First-principles data

Task: estimate the B3LYP result for LiGaS2 [I-42d].
Answer: C44 37.88 GPa, frequency of the highest optical mode at Γ in the computed cell 361.1 cm^-1, Hill-averaged Poisson ratio 0.260, polycrystalline longitudinal elastic wave velocity v_l 5.292 km s⁻¹, aggregate shear-wave velocity V_S 3.013 km s⁻¹ and Debye temperature from elastic constants 363.1 K

Q: What does r2SCAN give for Cu3 O12 Sn4 [Im-3, #204]?
A: The Cu–O nearest-neighbor distance is 1.87 Å and the Sn–O nearest-neighbor distance is 2.06 Å.

Task: estimate the r2SCAN+rVV10 result for Ba4 Br1 Ga1 I2 [P2/m, #10].
Answer: reflectance at 450 nm 17 %, reflectance at 550 nm 21 %, reflectance at 633 nm 24 % and reflectance at 650 nm 26 %

Q: What does r2SCAN+rVV10 give for BiSn4Se5 [I4]?
A: The number of 5p electrons per tin atom in filled states is 1.8, the number of 4p electrons per selenium atom in filled states is 4.5 and the DOS-weighted average of E − E_F over occupied Se 4p states is -4.02 eV.